## ThCr2Si2-type BaNi2As2
r2SCAN results
formation energy: -0.75 eV per atom

## LiLu2SbO6 (P1)
HSE06 results
formation energy: -2.69 eV per atom

## PrAgS2 (P-421m)
r2SCAN results
formation energy: -1.53 eV per atom

## HgZn5Se2Te4 (P3m1)
LDA results
formation energy: -0.42 eV per atom

## K2(ClF4)(HF2) (C2/m)
HSE06 results
formation energy: -1.77 eV per atom

## ReAl3B8 (R-3m)
r2SCAN results
formation energy: -0.06 eV per atom

## Pb2(HF2)(PF6)F2 (P-1)
r²SCAN+rVV10 results
formation energy: -2.63 eV per atom

## Mg6Sb3As (Cm)
PBEsol results
formation energy: -0.42 eV per atom

## LiMg2In3 (Pmma)
r2SCAN results
formation energy: -0.21 eV per atom

## K2PdSb2 (Cmcm)
r²SCAN+rVV10 results
formation energy: -0.57 eV per atom

## Cs3HTe (Pm-3m)
r2SCAN results
formation energy: -0.86 eV per atom

## LiCaCrN3 (Cc)
r2SCAN results
formation energy: -0.82 eV per atom